Calculated properties

Task: estimate the HSE06 hybrid DFT result for In₅GaAsPSb₄ (space group Cm).
Answer: cell volume 747.0 Å³ and number of atoms in the cell 24

Task: estimate the r2SCAN+rVV10 result for KAgBa3Te3 (space group P4/mmm).
Answer: unit cell volume 339.7 Å³ and number of formula units Z 1

Q: What does MACE-MPA-0+D3(BJ) (machine-learned potential) give for WMo3S8 (space group Pmm2)?
A: The unit cell volume (12 atoms) is 214.4 Å³ and the volume per atom is 17.86 Å³.

Q: What does DFT (PBEsol) give for RhAg₆Au₂ (space group Immm)?
A: The cell volume V (18 atoms) is 295.4 Å³ and the volume per atom is 16.41 Å³.

Task: estimate the r2SCAN meta-GGA result for NaAlGe (space group P4/nmm).
Answer: conventional cell volume (6 atoms) 126.4 Å³

Task: estimate the r2SCAN+U result for Li₃Co₄O₈ (space group R-3m).
Answer: volume of the conventional unit cell (hexagonal axes) 384.8 Å³, number of formula units Z 3 and volume per atom 8.550 Å³

Q: What does HSE06+D3(BJ) give for TaTe₂ (space group R-3m)?
A: The conventional cell volume (hexagonal axes, 18 atoms) is 441.3 Å³.

Task: estimate the BEEF-vdW result for Si₂GeSn (space group Cm).
Answer: unit cell volume 414.7 Å³, number of formula units Z 4 and volume per atom 25.92 Å³

Task: estimate the optB88-vdW result for Zr₆AlGa₂C₃ (space group C2/m).
Answer: unit-cell volume (24 atoms) 412.5 Å³

Task: estimate the DFT (PBE) result for SnHfO₄ (space group I4₁md).
Answer: unit cell volume (24 atoms) 304.6 Å³

Q: What does r2SCAN meta-GGA give for Al4P3N (space group R3m)?
A: The unit cell volume (hexagonal axes, Z = 3) is 428.3 Å³.

Task: estimate the PET-OMat-S (machine-learned potential) result for CdCu₃O₄ (space group Cm).
Answer: unit-cell volume 407.8 Å³ and number of formula units Z 4

Task: estimate the PET-MAD-S 1.6 (machine-learned potential) result for PdAu₂Cu₃Sn₆ (space group R3).
Answer: conventional cell volume (hexagonal axes, 36 atoms) 732.9 Å³ and volume per atom 20.36 Å³

Q: What does r2SCAN+U give for CuMnO₂ (space group Pnma)?
A: The unit-cell volume (16 atoms) is 185.8 Å³.

Task: estimate the r2SCAN meta-GGA result for KNaPtH6 (space group P312).
Answer: cell volume 130.1 Å³ and number of formula units Z 1

Task: estimate the DFT (PBEsol) result for TaVSi₂ (space group R-3m).
Answer: volume of the unit cell (hexagonal axes, Z = 3) 183.9 Å³

Q: What does r2SCAN meta-GGA give for wurtz-stannite Ag₂CdSiS₄?
A: The unit cell volume (16 atoms) is 355.5 Å³.

Q: What does optB88-vdW give for InPd₂Sb (space group P-6m2)?
A: The unit cell volume is 85.36 Å³, the number of atoms in the cell is 4 and the volume per atom is 21.34 Å³.

Q: What does PBE+D3(BJ) give for Ta₂PdS₆ (space group C2/m)?
A: The cell volume is 335.9 Å³, the number of formula units Z is 2 and the volume per atom is 18.66 Å³.

Task: estimate the DFT (PBE) result for CsCaPd₄As₄ (space group P4/mmm).
Answer: unit cell volume 231.2 Å³ and number of atoms in the cell 10

Task: estimate the PET-OMAD-S (machine-learned potential) result for Sn₄S₂SeTe (space group Cmmm).
Answer: volume of the unit cell 420.7 Å³ and number of formula units Z 2

Q: What does r2SCAN meta-GGA give for Mn₃Al₄Si₃N₁₀ (space group C2)?
A: The conventional cell volume (40 atoms) is 419.6 Å³.

Q: What does r2SCAN meta-GGA give for AgBe₂GaSe₄ (space group I-42m)?
A: The conventional cell volume (16 atoms) is 332.6 Å³.

Task: estimate the SevenNet-l3i5 (machine-learned potential) result for Ti₂Rh₅Co₂Al₅ (space group P4mm).
Answer: unit cell volume 188.7 Å³ and number of formula units Z 1

Q: What does DFT (PBEsol) give for NbCo₈ (space group I4/mmm)?
A: The cell volume V is 198.0 Å³ and the number of atoms in the cell is 18.

Task: estimate the PET-OMat-S+D3(BJ) (machine-learned potential) result for HfZr2Se6 (space group P-31m).
Answer: cell volume (9 atoms) 219.1 Å³

Q: What does r2SCAN+rVV10 give for orthorhombic SiS₂ (space group Ibam)?
A: The unit cell volume is 292.0 Å³ and the number of atoms in the cell is 12.

Task: estimate the rev-vdW-DF2 result for SbAs₃Te₃ (space group Cm).
Answer: unit cell volume 384.8 Å³ and number of atoms in the cell 14

Task: estimate the DFT (PBE) result for ordered Mo₀.₂₅W₀.₇₅O₃ (space group Im-3m).
Answer: volume of the conventional unit cell (32 atoms) 447.3 Å³

Task: estimate the bond-order (force field) result for ZnCdTe₂ (space group Pmc2₁).
Answer: cell volume 244.6 Å³ and number of formula units Z 2

Task: estimate the vdW-DF-C09 result for IrCd₂ (space group Fm-3m).
Answer: unit-cell volume (Z = 4) 248.5 Å³ and volume per atom 20.71 Å³

Task: estimate the r2SCAN meta-GGA result for Zr₈Ni₇RuSi₈ (space group Pm).
Answer: volume of the unit cell 360.5 Å³ and number of atoms in the cell 24